* Y₆BiSb₃Te₂ in No. 12: r2SCAN+rVV10 energy above hull 2 meV/atom, cohesive energy 4.95 eV/atom, states at Fermi level 0.32 per eV per atom, unenhanced Sommerfeld coefficient 8.9 mJ/(mol K²), density 6.36 g/cm³, formation energy with spin-orbit coupling -1.448 eV/atom
* a-Fe₆₂Co₂₈Zr₁₀ (at.%): r2SCAN (remark: a learned potential made the glass; some cells are partly ordered) vibrational entropy at 300 K 3.64 k_B per atom, zero-point energy 35.4 meV/atom
* BiMg2O4 in Fd-3m: r2SCAN, harmonic, at constant volume harmonic heat capacity at 298 K by r2SCAN 139.3 J/(mol K)
* TaPd in No. 129: r2SCAN energy above hull 0.0 meV/atom, cohesive energy 6.40 eV/atom, states at Fermi level 0.48 per eV per atom, unenhanced Sommerfeld coefficient 2.28 mJ/(mol K²), density 14.56 g/cm³, formation energy with spin-orbit coupling -0.377 eV/atom
* Pb2O(SeO4) in C2/m: r2SCAN vibrational entropy (50 K) 43.2 J/(mol K), vibrational entropy (100 K) 98.4 J/(mol K), vibrational entropy (200 K) 179.2 J/(mol K), vibrational entropy (298 K) 238.4 J/(mol K), vibrational entropy (600 K) 360.8 J/(mol K), vibrational entropy (1000 K) 457.6 J/(mol K)
* Ba2YAlS5 in Cmc21: r2SCAN+rVV10 isochoric heat capacity (50 K) 59.4 J/(mol K), isochoric heat capacity (100 K) 126.9 J/(mol K), isochoric heat capacity (200 K) 186.3 J/(mol K), isochoric heat capacity (298 K) 205.2 J/(mol K), isochoric heat capacity (600 K) 219.6 J/(mol K), isochoric heat capacity (1000 K) 222.3 J/(mol K)
* Cr2As in P4/nmm: PBEsol+DMFT electronic heat capacity coefficient γ 17.871 mJ/(mol K²)
* B2 nickel monoaluminide (NiAl), [110], [001] shear strain component = +3%: PBEsol+DMFT electronic heat capacity coefficient γ 2.004 mJ/(mol K²)
* Mg₁₄NbBi in No. 187: r2SCAN energy above hull 94 meV/atom, cohesive energy 2.00 eV/atom, states at Fermi level 0.50 per eV per atom, unenhanced Sommerfeld coefficient 19.0 mJ/(mol K²), density 2.98 g/cm³, formation energy with spin-orbit coupling 0.048 eV/atom
* Co₂Pt₄Ni₃ in No. 12: PBEsol+DMFT electronic heat capacity coefficient γ 128.70 mJ/(mol K²)
* CsLiPaTe₄ in No. 11: r2SCAN+rVV10 energy above hull 56 meV/atom, cohesive energy 3.79 eV/atom, states at Fermi level 0.16 per eV per atom, unenhanced Sommerfeld coefficient 2.66 mJ/(mol K²), density 6.17 g/cm³, formation energy with spin-orbit coupling -1.052 eV/atom
* MoGa₂Al in No. 139: PBEsol+DMFT electronic heat capacity coefficient γ 10.068 mJ/(mol K²)
* TiNbFe2 in P4/mmm: r2SCAN energy above hull 88 meV/atom, cohesive energy 5.19 eV/atom, states at Fermi level 0.82 per eV per atom, unenhanced Sommerfeld coefficient 7.68 mJ/(mol K²), density 7.44 g/cm³
* TlTmSe₂ in No. 166: r2SCAN+rVV10 isochoric heat capacity (50 K) 52.8 J/(mol K), isochoric heat capacity (100 K) 81.2 J/(mol K), isochoric heat capacity (200 K) 94.4 J/(mol K), isochoric heat capacity (298 K) 97.2 J/(mol K), isochoric heat capacity (600 K) 99.2 J/(mol K), isochoric heat capacity (1000 K) 99.6 J/(mol K)
* NbRh₃ in No. 194: r2SCAN energy above hull 15 meV/atom, cohesive energy 6.25 eV/atom, states at Fermi level 0.60 per eV per atom, unenhanced Sommerfeld coefficient 5.68 mJ/(mol K²), density 11.54 g/cm³
* NaCeRhH₆ in No. 216: r2SCAN energy above hull 0.0 meV/atom, cohesive energy 3.24 eV/atom, states at Fermi level 0.29 per eV per atom, unenhanced Sommerfeld coefficient 6.03 mJ/(mol K²), density 4.71 g/cm³